First-principles data

[r²SCAN] BeN2Ti4 (Cmcm): volume per atom = 11.6 A^3/atom
[r²SCAN] N2Ti3Zn2 (P-3m1): volume per atom = 12.2 A^3/atom